Simulation summary

* AgAsSe2 in R-3m, rhombohedral: hybrid DFT (HSE06) unit cell volume (hexagonal axes) 257.8 Å³, number of atoms in the cell 12
* ScNaS2 in P63/mmc, hexagonal: TM unit cell volume (8 atoms) 160.1 Å³
* GaIn2P2As in Imm2, orthorhombic: PET-OMAD-S (machine-learned potential) unit cell volume 293.5 Å³, number of formula units Z 2
* LiCsSeO4 in F-43m, cubic: AM05 unit cell volume 555.9 Å³, number of formula units Z 4
* Mo2S3 in P21/m: optB86b-vdW unit cell volume (Z = 2) 163.6 Å³
* BeSiF6 in R-3, rhombohedral: DFT (r2SCAN) unit cell volume (hexagonal axes, 24 atoms) 219.6 Å³
* YNi2B2C in I4/mmm: DFT (PBE) unit cell volume (12 atoms) 130.8 Å³
* Ni5Co in C2/m, monoclinic: EAM (force field) unit cell volume 131.3 Å³, number of atoms in the cell 12, volume per atom 10.94 Å³
* GaLaSe2 in Pm, monoclinic: HSE06+D3 unit cell volume 93.64 Å³, number of formula units Z 1, volume per atom 23.41 Å³
* WRh2Zn in Fm-3m: DFT (r2SCAN) unit cell volume 228.5 Å³, number of formula units Z 4
* AuAg2In in P-6m2: PET-OMat-S (machine-learned potential) unit cell volume (4 atoms) 77.65 Å³, volume per atom 19.41 Å³
* Sr3GeO4 in P21/m: DFT (r2SCAN) unit cell volume (Z = 2) 268.2 Å³
* monoclinic GaAlO3 in C2/m: hybrid DFT (HSE06) unit cell volume (Z = 4) 196.8 Å³, volume per atom 9.840 Å³
* Pd6Y2Sb3 in P-62m, hexagonal: MACE-MPA-0 (machine-learned potential) unit cell volume (11 atoms) 228.1 Å³
* infinite-layer CuCaO2: r2SCAN+U unit cell volume 46.72 Å³, number of atoms in the cell 4, volume per atom 11.68 Å³
* ZrSSe in P21/m: r2SCAN+D3(BJ) unit cell volume 145.8 Å³, number of atoms in the cell 6, volume per atom 24.29 Å³
* Hg3O2 in Cc, monoclinic: r2SCAN+D4 unit cell volume (Z = 4) 368.4 Å³
* MoTiN2 in R-3m, rhombohedral: DFT (PBEsol) unit cell volume (hexagonal axes) 114.7 Å³, number of atoms in the cell 12
* Ba3SrSb4O14 in Amm2: DFT (r2SCAN) unit cell volume 648.3 Å³, number of formula units Z 2
* ScAsS in P4/nmm: DFT (r2SCAN) unit cell volume 109.1 Å³, number of atoms in the cell 6, volume per atom 18.19 Å³
* CdMg3Te8 in R-3, rhombohedral: HSEsol unit cell volume (hexagonal axes) 1037 Å³, number of formula units Z 3
* W4TaHf in Cmmm, orthorhombic: LAK unit cell volume 209.3 Å³, number of atoms in the cell 12
* (H3O)8HgSn3Cl24·32H2O in P-1, triclinic: r2SCAN+rVV10 unit cell volume (Z = 1) 1716 Å³
* SnPbSb2 in R3m, rhombohedral: DFT (PBE) unit cell volume (hexagonal axes, 12 atoms) 384.9 Å³
* Al6As5P in P31m: PET-OMat-S (machine-learned potential) unit cell volume (12 atoms) 276.7 Å³, volume per atom 23.06 Å³
* Y7Ge in C2/m, monoclinic: DFT (r2SCAN) unit cell volume (Z = 4) 997.4 Å³
* YSc7N8 in R-3m: DFT (r2SCAN) unit cell volume (hexagonal axes) 569.0 Å³, number of atoms in the cell 48, volume per atom 11.86 Å³
* In2SrBa2P4 in C2/m, monoclinic: hybrid DFT (HSE06) unit cell volume (Z = 2) 507.6 Å³, volume per atom 28.20 Å³
* Ta12InGd3O36 in Cm, monoclinic: DFT (r2SCAN) unit cell volume (104 atoms) 1293 Å³
* Sn4RhLiNa2 in P4/mmm, tetragonal: r2SCAN+rVV10 unit cell volume (Z = 1) 169.7 Å³
* ZnPbK2Cl6 in R-3, rhombohedral: r2SCAN+rVV10 unit cell volume (hexagonal axes) 819.3 Å³, number of formula units Z 3, volume per atom 27.31 Å³
* ferroelectric strontium bismuth niobium oxide: DFT (r2SCAN) unit cell volume 778.4 Å³, number of atoms in the cell 56